DFT results

Sr6YAlB6O18 (space group R-3, rhombohedral), Zr_{Y} by DD-RSH-CAM -> (1+/0) CTL above the VBM 6.63 eV, (1+/0) CTL below the CBM 2.26 eV, (2-/3-) CTL above the VBM 8.10 eV, (2-/3-) CTL below the CBM 0.79 eV
Ba5Sb2OSe (space group P4/mmm, tetragonal), p-type carriers by r2SCAN with spin–orbit coupling (remark: The undoped crystal's own electrons and holes change the coefficient by 10 μV/K or more up to 10¹⁸ per cm³ at 900 K, and the second set's often at heavier doping and lower temperature too. Those values hang on the gap, and on giving electrons and holes the same relaxation time. r2SCAN usually makes a gap too narrow) -> thermoelectric power (TEP) at 600 K with doping of 1e+18 per cubic centimetre 469 uV/K, thermoelectric power (TEP) at 600 K with doping of 1e+19 per cubic centimetre 274 uV/K, thermoelectric power (TEP) at 600 K with doping of 1e+20 per cubic centimetre 103 uV/K, thermoelectric power (TEP) at 600 K with doping of 1e+21 per cubic centimetre 52 uV/K
GaRu2Ge (space group P4/mmm, tetragonal) by DFT-r2SCAN -> ruthenium electric field gradient (Vzz) -0.18 ×10²¹ V/m², Ru-site field-gradient asymmetry parameter 0.00, Ru NQCC (absolute value) 1.98 MHz, position of the highest-frequency peak in the ruthenium NQR spectrum 0.595 MHz, gallium electric field gradient (Vzz) 0.96 ×10²¹ V/m², Ga-site field-gradient asymmetry parameter 0.00
InAgBa4I2 (space group P2/m, monoclinic) by r2SCAN+rVV10 -> total spin mag. moment incl. SO coupling 0.77 μB per formula unit
ZnPbSe2 (space group Cm, monoclinic) by DFT-HSE06 -> lowest optical phonon frequency at Γ (imaginary shown as negative) 33.37 1/cm
Co2Ru2NiAg (space group Amm2) by PBEsol+DMFT -> largest long-lived d-shell local moment in the paramagnetic state 0.896 μ_B, max. instantaneous d moment 1.666 μ_B, quasiparticle mass renormalization 1.932
K2SnN6H12 (space group R-3, rhombohedral), Al_{Sn}, assuming phase equilibrium with the bulk decomposition products by r2SCAN with HSE06 band edges -> formation energy in the +1 charge state with the Fermi level at the valence band maximum 0.48 eV, formation energy in the 0 charge state with the Fermi level at the valence band maximum 1.85 eV, formation energy in the -1 charge state with the Fermi level at the valence band maximum 4.27 eV
Os2MnAl (space group Fm-3m) by DFT-r2SCAN -> Fermi-level density of states 0.36 per eV per atom
BaSbSe2F (space group P-1, triclinic) by r2SCAN+rVV10 -> modulus of elasticity in shear 14.8 GPa, elastic modulus (E) 37.5 GPa, Poisson coefficient 0.27, density 5.35 g/cm^3, bulk modulus (K) 25.6 GPa, universal anisotropy index A^U 1.0
Ta5ZrC6 (space group C2/m, monoclinic) by DFT-r2SCAN -> ħω_p (intraband, unscreened) 6.86 eV, smallest principal value of unscreened ħω_p 6.56 eV, lowest volume plasmon energy Ep 23.37 eV, plasmonic quality factor −ε1/ε2 at 633 nm 0.98, solar absorptivity of the opaque material 34 %, VLT (10 nm film) 52 %
CrPS3Te (space group C2/m), sheet, 1 layer by DFT (LDA) (remark: doubtful: it includes the strain energy of another functional's geometry) -> E_f -0.3 eV atom⁻¹
lanthanum oxysulfate (space group C2/c, monoclinic), p-type carriers by HSE06 with spin–orbit coupling -> thermoelectric power (TEP) at 900 K with doping of 1e+18 per cubic centimetre 842 uV/K, thermoelectric power (TEP) at 900 K with doping of 1e+19 per cubic centimetre 644 uV/K, thermoelectric power (TEP) at 900 K with doping of 1e+20 per cubic centimetre 445 uV/K, thermoelectric power (TEP) at 900 K with doping of 1e+21 per cubic centimetre 245 uV/K